Calculated properties

| Formula | Case | Method | Interlayer binding energy of the bilayer [J/m^2] |
|---|---|---|---|
| InGaSSe2 | 2D sheet, parallel bilayer, Se-on-In stacking | r2SCAN+D3(BJ) | 0.275 |
| SiS2 | 2D sheet, two monolayers stacked with a 180° twist, sulfur above sulfur | PET-OMat-S+D3(BJ) (machine-learned potential) | 0.210 |